Zr2PtNiGe2 (space group No. 160) was studied in TPSS, where its volume of the unit cell (hexagonal axes, Z = 3) equals 328.4 Å³.
FeNiCo2Ge8 (space group No. 71) was studied in DFT-HSE06, where its volume of the unit cell (Z = 2) equals 395.5 Å³ and its volume per atom equals 16.48 Å³.